Simulation summary

Pb8O3(B2O5)(BO3)2 (space group Aea2); HSE; calculated minimum vertical gap between the valence and conduction bands 3.61 eV; calculated energy gap including spin-orbit interaction 3.45 eV; calculated minimum vertical band gap in the presence of SOC 3.45 eV
Cu6TeSe2 (space group C2/c); HSE; calculated minimum vertical gap between the valence and conduction bands 0.89 eV; calculated energy gap including spin-orbit interaction 0.51 eV; calculated minimum vertical band gap in the presence of SOC 0.87 eV
Ag3Ge5P6 (space group I-43m); HSE; calculated minimum vertical gap between the valence and conduction bands 0.97 eV [experiment: band gap = 0.76 eV (single crystal, p-type)]
ZnSe (zinc(II) selenide); r²SCAN; calculated minimum vertical gap between the valence and conduction bands 1.87 eV [experiment: band gap = 2.8 eV (cubic)]
TiNbVO6 (space group C2/m); HSE; calculated minimum vertical gap between the valence and conduction bands 2.60 eV
PbMgAt4 (space group C2/m); HSE; calculated minimum vertical gap between the valence and conduction bands 2.82 eV; calculated energy gap including spin-orbit interaction 1.51 eV; calculated minimum vertical band gap in the presence of SOC 1.71 eV
Bi2La2O7 (space group P2_1); HSE; calculated minimum vertical gap between the valence and conduction bands 1.44 eV; calculated energy gap including spin-orbit interaction 1.46 eV; calculated minimum vertical band gap in the presence of SOC 1.48 eV
PuBr3·6H2O (space group P2/c); r²SCAN+rVV10; calculated minimum vertical gap between the valence and conduction bands 0.95 eV; calculated energy gap including spin-orbit interaction 0.63 eV
Sc2MoO6 (space group P321); PBE0; calculated minimum vertical gap between the valence and conduction bands 4.66 eV; calculated energy gap including spin-orbit interaction 4.52 eV; mass density 4.50 g/cc; energy above the lowest-energy combination of other phases 78 meV atom⁻¹
Hg2K2CsBr7 (space group I4/mmm); r²SCAN+rVV10; calculated minimum vertical gap between the valence and conduction bands 1.29 eV; calculated energy gap including spin-orbit interaction 0.34 eV
xanthiosite (Ni3(AsO4)2) (space group P21/c); HSE; calculated minimum vertical gap between the valence and conduction bands 4.33 eV
FeMg2AsO6 (space group R3); r²SCAN+U; calculated minimum vertical gap between the valence and conduction bands 2.72 eV
Li(H2SeO3)(HSeO3) (lithium trihydrogen selenite) (space group Pc); B3LYP (remark: it relaxed far from the starting structure); calculated minimum vertical gap between the valence and conduction bands 6.29 eV [experiment: optical gap = 4.9 eV (single crystal, 298 K, approximate value, optical absorption edge)]
RbPaB2O6 (space group C2/c); r²SCAN; calculated minimum vertical gap between the valence and conduction bands 3.54 eV; calculated energy gap including spin-orbit interaction 3.35 eV
CrY2Na3O6 (space group C2/m); HSE; calculated minimum vertical gap between the valence and conduction bands 4.83 eV
Ba(O2)F (space group Cm); HSE; calculated minimum vertical gap between the valence and conduction bands 2.19 eV